crystal & space group & theory & remark & p-type pinning level above the valence band edge [eV] & depth of the n-type pinning level below E_C [eV] \\
\hline
beta-TaON & P2₁/c, #14 & r²SCAN with HSE06 band edges & - & 2.07 & -0.29 \\
luzonite-type Ga₃InP₄ & - & r²SCAN with HSE06 band edges & - & -0.50 & -0.24 \\
Sr5CaAl2O8F2 & Fmm2 & r²SCAN with HSE06 band edges & only lower bounds & 0.74 & 1.79 \\
ZnTbCsSe₃ & Cmcm, #63 & r²SCAN+rVV10 with HSE06 band edges & - & -0.31 & 0.58 \\
In₄AsP₃ & P-43m, #215 & r²SCAN+rVV10 with HSE06 band edges & - & -0.47 & -0.92 \\
AgBO2 & Cc & r²SCAN with HSE06 band edges & - & -0.33 & 1.34 \\
ZnCu₂GeTe₃S & Cm, #8 & r²SCAN+rVV10 with HSE06 band edges & - & -0.28 & 0.19 \\
C₃₂H₂₂F₁₀N₂O₆ & P-1, #2 & r²SCAN+rVV10 with HSE06 band edges & - & 0.95 & 1.11 \\
K2NiF4-type Ca₂SiO₄ & I4/mmm, #139 & r²SCAN with HSE06 band edges & - & 0.82 & 1.17 \\
skippenite (Bi₂TeSe₂) & R-3m, #166 & r²SCAN+rVV10 with HSE06 band edges & - & 0.16 & 0.12 \\
CdCu₂SiTe₂S₂ & Fmm2, #42 & r²SCAN with HSE06 band edges & - & -0.24 & 0.65 \\
Sn₂BeMgAs₄ & I-4, #82 & r²SCAN+rVV10 with HSE06 band edges & - & 0.29 & 0.02 \\